First-principles data

## hexagonal C2SiZr in P63mc, no. 186
PW91 results
unit-cell volume (8 atoms): 107.7 Å³

## BaHfF6 in R-3m
PET-MAD-S 1.6 (machine-learned potential) results
unit cell volume (hexagonal axes): 369.4 Å³
number of atoms in the cell: 24
volume per atom: 15.39 Å³

## cubic AgInLi2 in F-43m, no. 216
rev-vdW-DF2 results
unit cell volume: 285.6 Å³
number of formula units Z: 4
volume per atom: 17.85 Å³

## orthorhombic Au2Ce2O2STe in Imma, no. 74
PBEsol results
unit-cell volume (Z = 4): 611.6 Å³
volume per atom: 19.11 Å³

## Fe3As2O8 in P-1
HSE06 results
volume of the unit cell: 167.2 Å³
number of atoms in the cell: 13

## W2IrNi in Pmmm
r²SCAN results
volume of the unit cell (Z = 1): 56.33 Å³
volume per atom: 14.08 Å³

## W2MoSi6 in C2/m
PBE results
volume of the unit cell: 245.6 Å³
number of atoms in the cell: 18

## orthorhombic CuGaNb in Cmcm, no. 63
r²SCAN results
volume of the unit cell: 344.2 Å³
number of formula units Z: 8

## Heusler GaHfNi2
PBEsol results
conventional cell volume (16 atoms): 215.4 Å³

## triclinic WOCl4 (tungsten tetrachloride oxide) in P-1, no. 2
rVV10 results
cell volume: 284.7 Å³
number of atoms in the cell: 12

## CuScSe2 in P3m1
HSEsol results
volume of the conventional unit cell: 81.96 Å³
number of formula units Z: 1
volume per atom: 20.49 Å³

## tetragonal AuK3O2Rb2Te in P-4m2, no. 115
r²SCAN results
unit-cell volume: 283.8 Å³
number of atoms in the cell: 9
volume per atom: 31.53 Å³

## rhombohedral C2MgMnO6 in R-3, no. 148
PET-OMat-S (machine-learned potential) results
cell volume (hexagonal axes, Z = 3): 305.8 Å³
volume per atom: 10.19 Å³

## tetragonal CuNiTi4 in P4/mmm, no. 123
PBEsol results
cell volume (6 atoms): 86.95 Å³

## cubic AlMoOs2 in Fm-3m, no. 225
MACE-MPA-0 (machine-learned potential) results
unit-cell volume (Z = 4): 227.4 Å³

## Nd3NiAlS7 in P63
r²SCAN results
cell volume (24 atoms): 524.2 Å³

## monoclinic BaC2N2Se2 in C2/c, no. 15
r²SCAN results
cell volume V (28 atoms): 659.2 Å³
volume per atom: 23.54 Å³

## tetragonal BaNb2O6Ti2 in P4/mmm, no. 123
HSE06 results
unit cell volume (Z = 1): 136.2 Å³

## orthorhombic Nb4Sn in Cmmm, no. 65
r²SCAN results
cell volume V (30 atoms): 562.8 Å³
volume per atom: 18.76 Å³

## rhombohedral F12PbPt2Sr in R-3m, no. 166
SevenNet-0 (machine-learned potential) results
cell volume V (hexagonal axes): 680.5 Å³
number of formula units Z: 3

## trigonal OZr3 in P-31c, no. 163
r²SCAN results
volume of the conventional unit cell: 288.5 Å³
number of atoms in the cell: 16

## monoclinic Cu2In5Sr in C2/m, no. 12
PBEsol results
unit cell volume: 358.4 Å³
number of formula units Z: 2

## cubic Cs2F6NaSc in Fm-3m, no. 225
r²SCAN results
conventional cell volume (Z = 4): 685.8 Å³

## monoclinic B3KSe5 in P21, no. 4
r2SCAN+rVV10 results
unit-cell volume (18 atoms): 428.6 Å³